First-principles data

| Crystal | Space group | Method | Result |
|---|---|---|---|
| YSc2Ni | Pnma, orthorhombic | DFT-r2SCAN | Drude plasma energy ħΩ_p 1.38 eV; root mean square (RMS) electron velocity on the Fermi surface 1.65 ×10⁵ m/s; product of resistivity and mean free path 46.6 ×10⁻¹⁶ Ω m²; ħω_p,min 1.24 eV; plasma frequency along the direction where it is highest 1.50 eV; figure of merit ρλ along the optimal transport axis 39.2 ×10⁻¹⁶ Ω m² |
| Fe4IrGa | P4/mmm, tetragonal | DFT-r2SCAN | Drude plasma energy ħΩ_p 4.78 eV; root mean square (RMS) electron velocity on the Fermi surface 5.05 ×10⁵ m/s; product of resistivity and mean free path 13.6 ×10⁻¹⁶ Ω m²; ħω_p,min 4.19 eV; plasma frequency along the direction where it is highest 5.04 eV; figure of merit ρλ along the optimal transport axis 12.7 ×10⁻¹⁶ Ω m² |
| RhCuGa4 | I41/amd | DFT-r2SCAN | Drude plasma energy ħΩ_p 6.77 eV; root mean square (RMS) electron velocity on the Fermi surface 8.48 ×10⁵ m/s; product of resistivity and mean free path 9.50 ×10⁻¹⁶ Ω m²; ħω_p,min 6.50 eV; plasma frequency along the direction where it is highest 6.91 eV; figure of merit ρλ along the optimal transport axis 9.18 ×10⁻¹⁶ Ω m² |
| La3Bi2Se | P-3m1, trigonal | r²SCAN+rVV10 | Drude plasma energy ħΩ_p 2.80 eV; root mean square (RMS) electron velocity on the Fermi surface 5.29 ×10⁵ m/s; product of resistivity and mean free path 33.9 ×10⁻¹⁶ Ω m²; ħω_p,min 2.15 eV; plasma frequency along the direction where it is highest 3.07 eV; figure of merit ρλ along the optimal transport axis 28.4 ×10⁻¹⁶ Ω m² |
| CaYAuSi3 | Fmmm, orthorhombic | DFT-r2SCAN | Drude plasma energy ħΩ_p 3.42 eV; root mean square (RMS) electron velocity on the Fermi surface 4.88 ×10⁵ m/s; product of resistivity and mean free path 21.6 ×10⁻¹⁶ Ω m²; ħω_p,min 3.01 eV; plasma frequency along the direction where it is highest 3.83 eV; figure of merit ρλ along the optimal transport axis 17.4 ×10⁻¹⁶ Ω m² |
| Ba2LaFe2O7 | I4/mmm, tetragonal | r²SCAN+U | Drude plasma energy ħΩ_p 1.99 eV; root mean square (RMS) electron velocity on the Fermi surface 5.37 ×10⁵ m/s; product of resistivity and mean free path 67.4 ×10⁻¹⁶ Ω m²; ħω_p,min 0.18 eV; plasma frequency along the direction where it is highest 2.43 eV; figure of merit ρλ along the optimal transport axis 45.1 ×10⁻¹⁶ Ω m² |
| VWC | P3m1, trigonal | DFT-r2SCAN | Drude plasma energy ħΩ_p 5.51 eV; root mean square (RMS) electron velocity on the Fermi surface 5.47 ×10⁵ m/s; product of resistivity and mean free path 9.19 ×10⁻¹⁶ Ω m²; ħω_p,min 5.22 eV; plasma frequency along the direction where it is highest 6.05 eV; figure of merit ρλ along the optimal transport axis 7.85 ×10⁻¹⁶ Ω m² |
| Mg5IrAu2 | Pbam, orthorhombic | DFT-r2SCAN | Drude plasma energy ħΩ_p 4.41 eV; root mean square (RMS) electron velocity on the Fermi surface 7.74 ×10⁵ m/s; product of resistivity and mean free path 21.2 ×10⁻¹⁶ Ω m²; ħω_p,min 3.86 eV; plasma frequency along the direction where it is highest 4.76 eV; figure of merit ρλ along the optimal transport axis 18.5 ×10⁻¹⁶ Ω m² |
| LaCuGa2Si | Imm2, orthorhombic | DFT-r2SCAN | Drude plasma energy ħΩ_p 3.67 eV; root mean square (RMS) electron velocity on the Fermi surface 6.16 ×10⁵ m/s; product of resistivity and mean free path 24.2 ×10⁻¹⁶ Ω m²; ħω_p,min 2.81 eV; plasma frequency along the direction where it is highest 4.42 eV; figure of merit ρλ along the optimal transport axis 17.2 ×10⁻¹⁶ Ω m² |
| Pr3Al4Si6 | P-3m1 | DFT-r2SCAN | Drude plasma energy ħΩ_p 3.69 eV; root mean square (RMS) electron velocity on the Fermi surface 6.40 ×10⁵ m/s; product of resistivity and mean free path 25.5 ×10⁻¹⁶ Ω m²; ħω_p,min 1.38 eV; plasma frequency along the direction where it is highest 4.41 eV; figure of merit ρλ along the optimal transport axis 18.3 ×10⁻¹⁶ Ω m² |
| La2Zn2Al3 | C2/m, monoclinic | DFT-r2SCAN | Drude plasma energy ħΩ_p 3.53 eV; root mean square (RMS) electron velocity on the Fermi surface 4.92 ×10⁵ m/s; product of resistivity and mean free path 21.0 ×10⁻¹⁶ Ω m²; ħω_p,min 3.23 eV; plasma frequency along the direction where it is highest 3.71 eV; figure of merit ρλ along the optimal transport axis 18.9 ×10⁻¹⁶ Ω m² |
| CaNiPd2Ga4 | R-3m | DFT-r2SCAN | Drude plasma energy ħΩ_p 5.49 eV; root mean square (RMS) electron velocity on the Fermi surface 7.69 ×10⁵ m/s; product of resistivity and mean free path 13.3 ×10⁻¹⁶ Ω m²; ħω_p,min 3.04 eV; plasma frequency along the direction where it is highest 6.37 eV; figure of merit ρλ along the optimal transport axis 10.1 ×10⁻¹⁶ Ω m² |
| ZrCrB4 | Cmmm | DFT-r2SCAN | Drude plasma energy ħΩ_p 3.04 eV; root mean square (RMS) electron velocity on the Fermi surface 3.85 ×10⁵ m/s; product of resistivity and mean free path 22.0 ×10⁻¹⁶ Ω m²; ħω_p,min 2.54 eV; plasma frequency along the direction where it is highest 3.37 eV; figure of merit ρλ along the optimal transport axis 19.4 ×10⁻¹⁶ Ω m² |
| YMn2Si2 | I4/mmm | DFT-r2SCAN | Drude plasma energy ħΩ_p 3.32 eV; root mean square (RMS) electron velocity on the Fermi surface 4.25 ×10⁵ m/s; product of resistivity and mean free path 19.2 ×10⁻¹⁶ Ω m²; ħω_p,min 3.19 eV; plasma frequency along the direction where it is highest 3.57 eV; figure of merit ρλ along the optimal transport axis 18.0 ×10⁻¹⁶ Ω m² |
| MnNi9In2 | P4/mmm, tetragonal | DFT-r2SCAN | Drude plasma energy ħΩ_p 4.62 eV; root mean square (RMS) electron velocity on the Fermi surface 3.95 ×10⁵ m/s; product of resistivity and mean free path 10.8 ×10⁻¹⁶ Ω m²; ħω_p,min 4.33 eV; plasma frequency along the direction where it is highest 4.76 eV; figure of merit ρλ along the optimal transport axis 9.97 ×10⁻¹⁶ Ω m² |
| Ag2Zn5Ga5 | C2/m | DFT-r2SCAN | Drude plasma energy ħΩ_p 6.37 eV; root mean square (RMS) electron velocity on the Fermi surface 9.76 ×10⁵ m/s; product of resistivity and mean free path 12.7 ×10⁻¹⁶ Ω m²; ħω_p,min 5.19 eV; plasma frequency along the direction where it is highest 7.65 eV; figure of merit ρλ along the optimal transport axis 9.20 ×10⁻¹⁶ Ω m² |
| Y6PtTe5 | C2/m, monoclinic | r²SCAN+rVV10 | Drude plasma energy ħΩ_p 1.28 eV; root mean square (RMS) electron velocity on the Fermi surface 2.76 ×10⁵ m/s; product of resistivity and mean free path 92.0 ×10⁻¹⁶ Ω m²; ħω_p,min 1.21 eV; plasma frequency along the direction where it is highest 1.35 eV; figure of merit ρλ along the optimal transport axis 82.2 ×10⁻¹⁶ Ω m² |
| BaAgSn2S4 | Cmcm | r²SCAN+rVV10 | Drude plasma energy ħΩ_p 2.15 eV; root mean square (RMS) electron velocity on the Fermi surface 3.42 ×10⁵ m/s; product of resistivity and mean free path 38.5 ×10⁻¹⁶ Ω m²; ħω_p,min 1.64 eV; plasma frequency along the direction where it is highest 2.41 eV; figure of merit ρλ along the optimal transport axis 31.9 ×10⁻¹⁶ Ω m² |
| AgSe6I2 | P-1 | r²SCAN+rVV10 | Drude plasma energy ħΩ_p 1.66 eV; root mean square (RMS) electron velocity on the Fermi surface 2.38 ×10⁵ m/s; product of resistivity and mean free path 46.3 ×10⁻¹⁶ Ω m²; ħω_p,min 0.70 eV; plasma frequency along the direction where it is highest 2.42 eV; figure of merit ρλ along the optimal transport axis 24.1 ×10⁻¹⁶ Ω m² |
| YMn2Al2C | P4/mmm | DFT-r2SCAN | Drude plasma energy ħΩ_p 2.67 eV; root mean square (RMS) electron velocity on the Fermi surface 3.40 ×10⁵ m/s; product of resistivity and mean free path 25.9 ×10⁻¹⁶ Ω m²; ħω_p,min 2.59 eV; plasma frequency along the direction where it is highest 2.71 eV; figure of merit ρλ along the optimal transport axis 25.5 ×10⁻¹⁶ Ω m² |
| MnCo2 | Fd-3m | DFT-r2SCAN | Drude plasma energy ħΩ_p 6.21 eV; root mean square (RMS) electron velocity on the Fermi surface 4.67 ×10⁵ m/s; product of resistivity and mean free path 7.50 ×10⁻¹⁶ Ω m²; current spin polarisation P 50 % |
| MgRhAu2 | I4/mmm, tetragonal | DFT-r2SCAN | Drude plasma energy ħΩ_p 4.72 eV; root mean square (RMS) electron velocity on the Fermi surface 4.32 ×10⁵ m/s; product of resistivity and mean free path 11.5 ×10⁻¹⁶ Ω m²; ħω_p,min 4.70 eV; plasma frequency along the direction where it is highest 4.75 eV; figure of merit ρλ along the optimal transport axis 10.4 ×10⁻¹⁶ Ω m² |
| CsV2Br6 | C2/m, monoclinic | r²SCAN+U+rVV10 | Drude plasma energy ħΩ_p 0.35 eV; root mean square (RMS) electron velocity on the Fermi surface 0.74 ×10⁵ m/s; product of resistivity and mean free path 336 ×10⁻¹⁶ Ω m²; ħω_p,min 0.07 eV; plasma frequency along the direction where it is highest 0.51 eV; figure of merit ρλ along the optimal transport axis 162 ×10⁻¹⁶ Ω m² |
| Y4Al3Si | Imm2, orthorhombic | DFT-r2SCAN | Drude plasma energy ħΩ_p 2.60 eV; root mean square (RMS) electron velocity on the Fermi surface 3.67 ×10⁵ m/s; product of resistivity and mean free path 28.7 ×10⁻¹⁶ Ω m²; ħω_p,min 0.64 eV; plasma frequency along the direction where it is highest 4.09 eV; figure of merit ρλ along the optimal transport axis 12.3 ×10⁻¹⁶ Ω m² |